Crystal	Space group	Functional	Static k value
Ga2GeTe	I-42d	DFT (r2SCAN)	16
AgIrF7	Pnma	PBEsol+U	10